Calculated properties

With r²SCAN, we obtain for rhombohedral Mg2NiCr3S8 (space group R-3m) an average Bader volume per Mg atom of 6.4 Å^3, an average Bader volume per Ni atom of 10.0 Å^3, an average Bader volume per Cr atom of 9.7 Å^3 and an average Bader volume per S atom of 25.8 Å^3.
With HSE, we obtain for rhombohedral Co3RhO6 (space group R3) a computed minimum vertical gap between the valence and conduction bands of 2.83 eV and a computed band gap with SOC of 2.82 eV.
Calculations on cubic MgVRh2 (space group Fm-3m) with r²SCAN yield a calculated density of 8.30 g/cm^3, an E_hull (compound itself excluded from the hull) of 63 meV atom⁻¹, a cohesive energy of 4.78 eV atom⁻¹ and a DOS at the Fermi level of 0.70 per eV per atom.
With HSE, we obtain for the Al_Hf–Ti_Hf complex in monoclinic HfO2 an E_bind (Al_Hf× + Ti_Hf× → (Al_Hf–Ti_Hf)×, energy released on pairing) of 0.16 eV, an E_bind (Al_Hf′ + Ti_Hf× → (Al_Hf–Ti_Hf)′, energy released on pairing) of 0.13 eV, an E_bind (Al_Hf′ + Ti_Hf′ → (Al_Hf–Ti_Hf)′′, energy released on pairing) of -0.12 eV and an E_bind (Al_Hf′ + Ti_Hf′′ → (Al_Hf–Ti_Hf)′′′, energy released on pairing) of -0.20 eV.
With r²SCAN, we obtain for tetragonal Ba2WMoO8 (space group I-4) a bulk modulus divided by modulus of rigidity of 2.45, a longitudinal elastic wave velocity (vl) of 4.18 km/s, a sound velocity vT (shear mode) of 2.15 km/s, an average speed of sound of 2.41 km/s, a θD of 280 K and a minimum lattice thermal conductivity κ_min of 0.72 W/(m·K).
Calculations on monoclinic YZn11Si (space group C2/m) with r²SCAN yield an optical reflectivity R at 450 nm of 72 %, an optical reflectivity R at 550 nm of 71 %, an optical reflectivity R at 633 nm of 69 % and an optical reflectivity R at 650 nm of 69 %.
Calculations on ScWN3 (space group R3c) with r²SCAN yield a r2SCAN electronic dielectric constant of 11.28.
With r²SCAN, we obtain for tetragonal ScAl (space group P4mm) (remark: the magnetic order is undecided) a net spin moment of 0.1 μ_B/atom.
With HSE06 + SOC, we obtain for tetragonal CuAuIn2Se4 (space group I-42m) a ni at 300 K of 3.9e+16 per cm³, a ni at 600 K of 8.9e+17 per cm³ and a ni at 900 K of 3.6e+18 per cm³.
With r²SCAN, we obtain for monoclinic Ag3NbO4 (space group C2/c) a C44 of 15.5 GPa, a C55 of 15.3 GPa, a C66 of 17.6 GPa, a C15 of 0.1 GPa, a C25 of 5.4 GPa and a C35 of 6.3 GPa.
Calculations on orthorhombic Sm2SnS5 (space group Pbam) (for T = 300 K) with r²SCAN yield a κ_lat of 3.4 W/(m·K), a κL (isotopically pure) of 3.5 W/(m·K), a phonon thermal conductivity κph in grains of size 100 nm of 2.5 W/(m·K), a thermal diffusivity due to phonons of 1.9 mm²/s, a volumetric heat capacity at constant volume of 1.77 MJ/(m³ K) and an anharmonic phonon linewidth as a percentage of phonon frequency (weighted by heat capacity) of 1.9.
Calculations on PbFe2(AsO4)2(OH)2 (space group C2/m) with r2SCAN+U yield an O 2p electron count per atom (filled states) of 5.0 and an O 2p-band center vs. VBM (occupied states) of -3.02 eV.
Calculations on tetragonal CaZn3In (space group I4mm) with GGA-PBEsol yield a volume of 20 Å3/atom.
Calculations on monoclinic In2HfBr2I4 (space group C2/m) (biaxially strained by +1.5% in the (100) plane) with MACE-MPA-0 (machine-learned potential) yield a volume of 42 Å3/atom.
Calculations on tetragonal CaCr4C4 (space group I4/m) with r²SCAN yield a magnitude of the Cr quadrupole coupling constant of 4.13 MHz, a frequency of the uppermost Cr NQR line of 2.07 MHz, a principal EFG component Vzz at the C site of 1.72 ×10²¹ V/m² and an asymmetry parameter of the electric field gradient at C of 0.45.
Calculations on tetragonal Sc2PtAl8 (space group P4/mmm) with r²SCAN yield a principal EFG component Vzz at the Sc site of 0.20 ×10²¹ V/m², an asymmetry parameter of the electric field gradient at Sc of 0.00, a magnitude of the Sc quadrupole coupling constant of 1.07 MHz and a frequency of the uppermost Sc NQR line of 0.230 MHz.
Calculations on CdI2-type PtO2 with r2SCAN+rVV10 yield an average Bader volume per Pt atom of 13.2 Å^3 and an average Bader volume per O atom of 10.4 Å^3.
Calculations on β-TeO3(01-12) on top of cubic GaP(110) with r2SCAN+rVV10 with HSE06 band edges yield an Ev(film) - Ev(substrate) of -2.26 eV and an Ec(film) - Ec(substrate) of -1.32 eV.
Calculations on Y6AsS5 (space group C2/m) with r²SCAN (remark: metallic, and in good metals electrons carry most of the heat) yield a bulk modulus divided by modulus of rigidity of 1.87, a longitudinal elastic wave velocity (vl) of 5.78 km/s, a sound velocity vT (shear mode) of 3.23 km/s, an average speed of sound of 3.60 km/s, a θD of 384 K and a minimum lattice thermal conductivity κ_min of 0.88 W/(m·K).
With r2SCAN+rVV10, we obtain for monoclinic CsAgMgBr4 (space group P2_1/m) a DOS effective mass md* of the conduction band of 0.35 m0, a Nc at 300 K of 5.2e+18 per cm³, an energy of the next conduction band above the lowest one of 0.79 eV, a hole mass of 1.8 m0, a hole DOS mass mdh of 6.4 m0 and a hole effective density of states (Nv) at 300 K of 4.1e+20 per cm³.
With r²SCAN, we obtain for monoclinic Ag2HgSnSe2S2 (space group C2) an E_f of -0.3 eV atom⁻¹.
With r²SCAN, we obtain for cubic Ca6SnO8 (space group Fm-3m) a calculated density of 3.75 g/cm^3, an E_hull (compound itself excluded from the hull) of 14 meV atom⁻¹ and a cohesive energy of 5.53 eV atom⁻¹.
Calculations on Rh substituting for Si in orthorhombic SiS2 (space group Ibam) (25% Rh) with DD-PBE0 yield a computed energy of the lowest unoccupied state relative to the highest occupied state of 1.957 eV, a total spin magnetic moment of the cell of 1 Bohr magnetons and a highest spin magnetic moment among all atomic sites of 0.519 Bohr magnetons.
With r²SCAN, we obtain for monoclinic Cr2Os3Ir3 (space group Pm) a Cr–Ir nearest-neighbor distance of 2.62 angstrom, a Cr–Os nearest-neighbor distance of 2.62 angstrom and a distance between nearest osmium atoms of 2.63 angstrom.